Within r2SCAN, orthorhombic Cs2 H3 Li1 in Cmcm, #63 is found to have a ⟨V$_{Bader}$⟩(Cs) of 41.2 Å³, a ⟨V$_{Bader}$⟩(Li) of 4.1 Å³ and a ⟨V$_{Bader}$⟩(H) of 19.1 Å³.
Pt7CuGe2 in I4/mmm was studied in r2SCAN, where its density of states at the Fermi energy equals 0.54 per eV per atom.
monoclinic Ca2 Pb1 Se2 Sr1 Te2 in P2/m, #10 was studied in GW (G0W0 from PBEsol), where its computed E$_{g}$ equals 2.72 eV.
Sr2P2O7 in Pnma was studied in r2SCAN, where its electron effective mass equals 0.53 m0.
V4OF11 in P-1 was studied in r²SCAN+U, where its electron effective mass m* along a direction tilted 14° from the reciprocal axis b* equals 28 m0.
trigonal F1 Ru1 S1 in P3m1, #156 was studied in rVV10, where its min. optical phonon freq. at Γ (imag. as negative) equals 190.1 cm⁻¹.
Within r²SCAN+rVV10, trigonal Ca1 I2 in P-3m1, #164 is found to have a formation energy of -1.85 eV atom⁻¹. When it is measured, the formation enthalpy is -535 kJ/mol, or -1.85 eV/atom (298 K).
Within HSE06, CaH2 in P42/mnm is found to have a computed E$_{g}$ of 4.06 eV.
hexagonal F2 Sr1 in P-62m, #189 (absolute temperature 300 K) was studied in r2SCAN, where its median mean free path of heat-carrying phonons equals 7.7 nm, its median v$_{g}$ of heat-carrying phonons equals 2.8 km/s and its median relaxation time τ of the heat carriers equals 2.3 ps.
tetragonal Cd1 Ge2 P4 Zn1 in I-4, #82 was studied in r²SCAN+rVV10, where its Debye average elastic wave velocity (v$_{m}$) equals 3.55 km/s, its longitudinal sound velocity along the fastest direction equals 6.04 km/s, its lowest elastic wave velocity along any direction equals 2.60 km/s, its acoustic impedance Z (polycrystal) equals 25.1 MRayl and its Cahill–Watson–Pohl κ$_{L}$,min at T = 300 K equals 0.80 W/(m·K).
Within r2SCAN, tetragonal Au1 Ba1 Ga1 Ge2 in I-4m2, #119 is found to have a mean atomic volume of 22.8 Å^3/atom.
monoclinic Rb3 Sm2 Te6 Y1 in C2/m, #12 was studied in HSE06 (remark: 4f levels left out), where its computed smallest direct gap equals 2.55 eV.
Within r2SCAN, rhombohedral Al4 Co2 Ni1 Rh1 in R-3m, #166 is found to have a magnetic moment per atom of 0.00 μ_B/atom.
triclinic Cl6 Ge1 Pb1 Rb2 in P1, #1 was studied in r²SCAN shifted to the HSE06 gap + SOC, where its computed energy difference ΔE (absorption onset minus band gap) equals 0.29 eV, its threshold energy for direct absorption of 10 per micrometer equals 2.76 eV, its α at 589 nm (direct transitions only) equals 2.0 per μm and its ideal solar cell efficiency η (thickness L = 0.5 μm, direct absorption) equals 19.4 %.
CaGe2VO7 in C2 was studied in r²SCAN+U and HSE06, where its high-frequency relative permittivity equals 3.84, its ε$_{ion}$ equals 12.5, its refr. index equals 1.96, its refractive index anisotropy (Δn) equals 0.050, its reflectance in the transparent region below the gap equals 0.105 and its electronic part of the polarisability (α$_{el}$) equals 15.5 Å³ per formula unit.
tetragonal Hf1 Pd2 Si2 in I4/mmm, #139 was studied in r2SCAN, where its absorption cross section per particle volume (C$_{abs}$/V) for a small sphere immersed in water, 400 to 700 nm equals 18 μm²/μm³ and its absorption cross section per particle volume (C$_{abs}$/V) for a small sphere immersed in water, 700 to 1350 nm equals 7.3 μm²/μm³.